Ca5MgSe6 [P-62m, #189]; r²SCAN; unit cell volume (Z = 1) 368.9 Å³
hcp scandium [P63/mmc, #194]; r²SCAN; unit cell volume 50.02 Å³; number of atoms in the cell 2
BaCo4InO7 [Cmc21, #36]; PBE+U; unit cell volume (Z = 4) 701.5 Å³
Ni2CuIn [P4/mmm, #123]; vdW-DF-cx; unit cell volume (4 atoms) 52.40 Å³
BiMgTeI3 [P3m1, #156]; r2SCAN+rVV10; unit cell volume 220.0 Å³; number of formula units Z 1
Ti2Ag [I4/mmm, #139]; BEEF-vdW; unit cell volume (6 atoms) 105.1 Å³; volume per atom 17.52 Å³
Cd2Zn3O5 [R3m, #160]; SevenNet-l3i5 (machine-learned potential); unit cell volume (hexagonal axes, 30 atoms) 424.0 Å³
K3NaF4 [Pm-3m, #221]; GGA-PBEsol; unit cell volume (8 atoms) 139.9 Å³
Sr3PtAl2InPb2 [Amm2, #38]; GGA-PBEsol; unit cell volume 468.7 Å³; number of atoms in the cell 18
TaRh [Pmma, #51]; r²SCAN; unit cell volume (4 atoms) 62.84 Å³
GeSi5C5Sn [P3m1, #156]; r²SCAN; unit cell volume (12 atoms) 151.2 Å³
RuPt4Pd [P4/mmm]; GGA-PBEsol; unit cell volume (6 atoms) 87.77 Å³
CdHgBe3Se5 [Imm2]; GGA-PBE; unit cell volume 436.4 Å³; number of formula units Z 2; volume per atom 21.82 Å³
ZnCd3O4 [P-43m, #215]; PBEsol+D3; unit cell volume (8 atoms) 120.1 Å³; volume per atom 15.01 Å³
AlMoPt6 [P4/mmm, #123]; SOGGA; unit cell volume (8 atoms) 117.3 Å³
Zr5Ru4Cu [P4/mmm, #123]; GGA-PBEsol; unit cell volume (10 atoms) 168.8 Å³; volume per atom 16.88 Å³
Y3CuAl5 [P-62m, #189]; DFT-LDA; unit cell volume 173.3 Å³; number of formula units Z 1; volume per atom 19.26 Å³
calcium copper oxychloride (Ca2CuO2Cl2) [I4/mmm, #139]; rev-vdW-DF2; unit cell volume (14 atoms) 222.6 Å³; volume per atom 15.90 Å³
MgBe2As2 [P-3m1, #164]; DFT-LDA; unit cell volume (5 atoms) 76.05 Å³
CdIn2SnO6 [P-6m2, #187]; GGA-PBEsol; unit cell volume 137.3 Å³; number of atoms in the cell 10
Cs3PSeS2 [Cc]; GGA-PBEsol; unit cell volume (28 atoms) 955.1 Å³; volume per atom 34.11 Å³
BeCu2GeSe2S2 [C2]; r²SCAN; unit cell volume (16 atoms) 298.4 Å³; volume per atom 18.65 Å³
Sc2PdAl3 [R-3m, #166]; r²SCAN; unit cell volume (hexagonal axes) 314.2 Å³; number of atoms in the cell 18
LaLuAl2O6 [R32, #155]; GGA-PBEsol; unit cell volume (hexagonal axes, 30 atoms) 313.9 Å³; volume per atom 10.46 Å³
Au4In7Sb [Amm2, #38]; GGA-PBEsol; unit cell volume 567.6 Å³; number of atoms in the cell 24; volume per atom 23.65 Å³
Sc4AgNi2Li [R-3m, #166]; HSE; unit cell volume (hexagonal axes) 422.8 Å³; number of formula units Z 3
Gd2NiRu3 [P63/mmc]; r²SCAN; unit cell volume 207.4 Å³; number of atoms in the cell 12
NiSc2O [R3m, #160]; r²SCAN; unit cell volume (hexagonal axes) 166.3 Å³; number of formula units Z 3
EuNiSn3 [I4mm, #107]; r²SCAN; unit cell volume 238.8 Å³; number of formula units Z 2
GeVTe6 [C2/m]; r²SCAN; unit cell volume 995.8 Å³; number of atoms in the cell 32; volume per atom 31.12 Å³
AcRhH6 [R-3m, #166]; PET-OMat-S (machine-learned potential); unit cell volume (hexagonal axes) 241.2 Å³; number of atoms in the cell 24
KGeBrCl2 [Pnma, #62]; r2SCAN+rVV10; unit cell volume 574.8 Å³; number of atoms in the cell 20; volume per atom 28.74 Å³